With HSE06, we obtain for Ca_La in a-La2Si2O7 (mean across sites) (remark: this method missed its lab check; a learned potential made the glass; only 3 of 6 sites gave a value) a vertical level position in the gap measured from EV, charge change 0 to -1 of 3.28 eV and a vertical charge transition level below the CBM, charge 0 to -1 of 2.46 eV. Calculations on Yb on La's site in amorphous La2O3 (mean over sites) with HSE06 (remark: this method missed its lab check; a learned potential made the glass) yield a vertical level position in the gap measured from EV, charge change +1 to 0 of 2.18 eV, a vertical charge transition level below the CBM, charge +1 to 0 of 2.59 eV, a vertical level position in the gap measured from EV, charge change -1 to 0 of 2.71 eV and a vertical charge transition level below the CBM, charge -1 to 0 of 2.05 eV. Calculations on Ti_W in a-WO3 (mean across sites) with HSE06 (remark: this method missed its lab check; a learned potential made the glass; only 2 of 6 sites gave a value) yield a vertical level position in the gap measured from EV, charge change -2 to -1 of 0.18 eV and a vertical charge transition level below the CBM, charge -2 to -1 of 3.54 eV. Calculations on B_Si in a-Si2N2O (mean across sites) with HSE06 (remark: this method missed its lab check in oxides; a learned potential made the glass; only 1 of 6 sites gave a value) yield a vertical level position in the gap measured from EV, charge change 0 to -1 of 2.43 eV, a vertical charge transition level below the CBM, charge 0 to -1 of 2.35 eV, a vertical level position in the gap measured from EV, charge change -1 to 0 of 0.27 eV and a vertical charge transition level below the CBM, charge -1 to 0 of 4.51 eV. With HSE06, we obtain for Pt on Hf's site in amorphous HfO2 (mean over sites) (remark: this method missed its lab check; a learned potential made the glass) a vertical level position in the gap measured from EV, charge change +1 to 0 of 2.13 eV, a vertical charge transition level below the CBM, charge +1 to 0 of 3.48 eV, a vertical level position in the gap measured from EV, charge change 0 to +1 of 0.06 eV, a vertical charge transition level below the CBM, charge 0 to +1 of 5.55 eV, a vertical level position in the gap measured from EV, charge change 0 to -1 of 4.61 eV and a vertical charge transition level below the CBM, charge 0 to -1 of 1.01 eV. With HSE06, we obtain for N_i in a-AlN (mean across sites) (remark: this method missed its lab check in oxides; a learned potential made the glass; often inside a band) a vertical level position in the gap measured from EV, charge change -2 to -3 of 3.55 eV and a vertical charge transition level below the CBM, charge -2 to -3 of -0.03 eV.